{"compound": "CuAu-ordered CGSe", "method": "r2SCAN meta-GGA", "cell volume [Å³]": 87.16, "number of formula units Z": 1}
{"compound": "Ca3SiO5", "space_group": "Cm", "method": "r2SCAN meta-GGA", "volume of the unit cell [Å³]": 713.9, "number of formula units Z": 6}
{"compound": "BaScAgS2Se", "space_group": "Cmcm, No. 63", "method": "HSE06 hybrid DFT", "cell volume V [Å³]": 575.6, "number of atoms in the cell": 24}
{"compound": "Ag6In", "space_group": "C2/m, No. 12", "method": "SG4", "unit cell volume [Å³]": 241.9, "number of atoms in the cell": 14}
{"compound": "Na2PbUCl8", "space_group": "P2/m, No. 10", "method": "r2SCAN+U", "cell volume (Z = 1) [Å³]": 358.4, "volume per atom [Å³]": 29.87}
{"compound": "PdSe2 (palladium diselenide)", "space_group": "Pa-3, No. 205", "method": "r2SCAN meta-GGA", "cell volume V [Å³]": 242.6, "number of atoms in the cell": 12}
{"compound": "SrV2O6 (strontium metavanadate)", "space_group": "C2/m, No. 12", "method": "r2SCAN meta-GGA", "unit-cell volume (18 atoms) [Å³]": 276.7}
{"compound": "Sc2CoAs", "space_group": "Amm2", "method": "SevenNet-0 (machine-learned potential)", "unit cell volume (8 atoms) [Å³]": 140.2}
{"compound": "Ti4NiGaC2", "space_group": "P-6m2, No. 187", "method": "DFT-LDA", "unit cell volume (8 atoms) [Å³]": 98.33}
{"compound": "strontium acetylide-II", "method": "DFT-LDA", "volume of the conventional unit cell [Å³]": 217.5, "number of formula units Z": 4}
{"compound": "Y15WAu16", "space_group": "Fm-3m, No. 225", "method": "r2SCAN meta-GGA", "conventional cell volume (128 atoms) [Å³]": 2899}
{"compound": "LaScNb2O8", "space_group": "I-4, No. 82", "method": "GGA-PBEsol", "volume of the unit cell [Å³]": 293.7, "number of formula units Z": 2}
{"compound": "RbFe2AuCl8", "space_group": "P-1, No. 2", "method": "r2SCAN+U+rVV10", "cell volume [Å³]": 338.5, "number of formula units Z": 1}
{"compound": "Hf2AlC MAX phase", "method": "HSE06 hybrid DFT", "volume of the conventional unit cell (Z = 2) [Å³]": 132.9}
{"compound": "Li2NiMn3O8", "space_group": "R-3m, No. 166", "method": "r2SCAN+U", "unit cell volume (hexagonal axes, Z = 3) [Å³]": 410.8}
{"compound": "NaCu2NbS4", "space_group": "Ama2, No. 40", "method": "r2SCAN+rVV10", "cell volume V (32 atoms) [Å³]": 722.9, "volume per atom [Å³]": 22.59}